First-principles data

formula  symmetry  method  remark  result
La4PdTe3  Cmmm  r2SCAN+rVV10  -  electric field gradient Vzz at Pd -14.5 ×10²¹ V/m²; asymmetry parameter η of the Pd EFG tensor 0.24; magnitude of e²qQ/h at the Pd site 231 MHz; highest-frequency Pd NQR line 68.4 MHz
Cu3NbSeS3  R3m  r2SCAN  without LO-TO splitting  top zone-centre optical mode 428 cm-1